Simulation summary

rhombohedral strontium nitride iodide (Sr2NI) [R-3m], 300 K; r2SCAN+rVV10; frequency below which heat is carried in 100 nm grains (50%) 69 cm-1; frequency below which heat is carried in 100 nm grains (90%) 134 cm-1